Compound & Symmetry & Method & Formation energy per atom [eV atom⁻¹] \\
\hline
LiZr₃C₂ON & P4/mmm & DFT (r2SCAN) & -1.6 \\
Be8HfTa3 & Fmmm & PET-OMat-S (machine-learned potential) & -0.2 \\